Calculations on beta-diplatinum silicide with DFT (r2SCAN) yield a unit-cell volume (Z = 3) of 131.0 Å³ and a volume per atom of 14.56 Å³.
Calculations on SrBi$_{3}$ (Pm$\bar{3}$m, no. 221) with r²SCAN+rVV10 yield a unit-cell volume of 126.4 Å³ and a number of atoms in the cell of 4.
Calculations on ZrTaBe4 (F-43m) with DFT (r2SCAN) yield a unit cell volume (Z = 4) of 296.4 Å³.
Calculations on Fe$_{2}$Co$_{3}$Ni$_{3}$ (Fmmm, no. 69) with EAM (force field) yield a unit-cell volume (32 atoms) of 357.6 Å³.
With GFN1-xTB (tight binding), we obtain for WMoSSe$_{3}$ (P3m1, no. 156) (remark: doubtful: it relaxed to a cell whose proportions differ from the given one's by over 8%) a cell volume V of 112.4 Å³, a number of atoms in the cell of 6 and a volume per atom of 18.73 Å³.
With PET-MAD-S 1.6 (machine-learned potential), we obtain for HfZrN$_{2}$ (P4/nmm, no. 129) a unit-cell volume of 95.23 Å³ and a number of formula units Z of 2.
Calculations on Be$_{2}$SnZn$_{2}$S$_{5}$ (Imm2, no. 44) with DFT (r2SCAN) yield a cell volume V of 381.7 Å³, a number of atoms in the cell of 20 and a volume per atom of 19.09 Å³.
Calculations on TiIrGa (P6$_{3}$/mmc, no. 194) with DFT (PBE) yield a unit-cell volume (Z = 2) of 89.94 Å³.
With optB88-vdW, we obtain for HfSSe (P3m1, no. 156) a unit cell volume (3 atoms) of 71.77 Å³.
With hybrid DFT (HSE06), we obtain for RbAlS$_{2}$ (Ama2, no. 40) a conventional cell volume of 518.5 Å³ and a number of atoms in the cell of 16.
Calculations on NaGaAsH (P63mc) with hybrid DFT (HSE06) yield a unit cell volume of 149.1 Å³ and a number of atoms in the cell of 8.
Calculations on PbCuF$_{4}$ (I4/mcm, no. 140) with r²SCAN+U yield a unit cell volume of 352.8 Å³ and a number of atoms in the cell of 24.
Calculations on FeBeB (Cmcm, no. 63) with DFT (r2SCAN) yield a cell volume (Z = 4) of 95.88 Å³ and a volume per atom of 7.990 Å³.
With DFT (r2SCAN), we obtain for Mn6Ni5CuAl4 (R3m) a volume of the conventional unit cell (hexagonal axes) of 601.4 Å³ and a number of formula units Z of 3.
With DFT (PBEsol), we obtain for Ba$_{3}$Sr$_{2}$F$_{10}$ (R$\bar{3}$m, no. 166) a volume of the unit cell (hexagonal axes) of 806.9 Å³ and a number of formula units Z of 3.
Calculations on La$_{4}$Te$_{3}$SeS$_{3}$ (C2, no. 5) with r²SCAN+SOC yield a unit cell volume (Z = 2) of 731.1 Å³.
Calculations on La2Fe2O3S2 (I4/mmm) with DFT (PBEsol) yield a volume of the conventional unit cell (Z = 2) of 273.7 Å³.
With PET-OMAD-S (machine-learned potential), we obtain for InPN2 (P3m1) a unit cell volume of 56.13 Å³ and a number of atoms in the cell of 4.
With r²SCAN+rVV10, we obtain for BiIrS (P2$_{1}$3, no. 198) a unit cell volume of 233.9 Å³, a number of formula units Z of 4 and a volume per atom of 19.49 Å³.
Calculations on Ti$_{4}$RuIr$_{3}$ (Fmmm, no. 69) with DFT (r2SCAN) yield a unit cell volume (32 atoms) of 472.6 Å³.
Calculations on Sr$_{4}$PbTe$_{3}$Se$_{2}$ (Cm, no. 8) with rev-vdW-DF2 yield a conventional cell volume of 690.5 Å³, a number of atoms in the cell of 20 and a volume per atom of 34.52 Å³.
With rev-vdW-DF2, we obtain for orthorhombic silicon diselenide (Ibam, no. 72) a unit-cell volume of 331.9 Å³ and a number of formula units Z of 4.
With DFT (r2SCAN), we obtain for Mn$_{2}$Co (Pnma, no. 62) a unit cell volume of 150.4 Å³ and a number of atoms in the cell of 12.
Calculations on BaEu$_{2}$ZnO$_{5}$ (Pnma, no. 62) with r²SCAN+D4 yield a volume of the unit cell of 517.3 Å³ and a number of atoms in the cell of 36.
Calculations on TiOBr (titanium oxybromide) (Pmmn, no. 59) with DFT (PBE) yield a cell volume V (Z = 2) of 125.6 Å³.
Calculations on ZrN (zirconium mononitride) (P6$_{3}$/mmc, no. 194) with DFT (PBE) yield a unit-cell volume of 48.55 Å³ and a number of formula units Z of 2.
Calculations on Ge2SnC3 (P3m1) with rev-vdW-DF2 yield a unit-cell volume of 82.92 Å³, a number of atoms in the cell of 6 and a volume per atom of 13.82 Å³.
With DFT (PBEsol), we obtain for TaZr$_{2}$TiN$_{4}$ (P4/mmm, no. 123) a unit cell volume of 87.04 Å³, a number of atoms in the cell of 8 and a volume per atom of 10.88 Å³.
Calculations on MnSbO2(OH) (Cc) with BEEF-vdW yield a conventional cell volume (24 atoms) of 349.2 Å³.
With DFT (r2SCAN), we obtain for AuAg$_{3}$In$_{2}$ (Pm, no. 6) a unit cell volume (6 atoms) of 113.7 Å³.
With BLYP, we obtain for YbIn3 (Pm-3m) a unit-cell volume of 111.8 Å³, a number of atoms in the cell of 4 and a volume per atom of 27.95 Å³.
With DFT (PBE), we obtain for FeAs$_{2}$ (iron diarsenide) (Pnnm, no. 58) a unit cell volume of 91.79 Å³ and a number of atoms in the cell of 6.